Calculated properties

1. SrNi4Zn8 (I4/mmm): DFT (r2SCAN) imaginary dielectric function ε$_2$ (interband only) at 3 eV 16, imaginary dielectric function ε$_2$ (interband only) at 5 eV 4.7
2. Hf$_4$ZnAl (C2/m): DFT (r2SCAN) imaginary dielectric function ε$_2$ (interband only) at 0.5 eV 24, imaginary dielectric function ε$_2$ (interband only) at 0.75 eV 19, imaginary dielectric function ε$_2$ (interband only) at 1 eV 24, imaginary dielectric function ε$_2$ (interband only) at 1.25 eV 27, imaginary dielectric function ε$_2$ (interband only) at 1.5 eV 21, imaginary dielectric function ε$_2$ (interband only) at 2 eV 25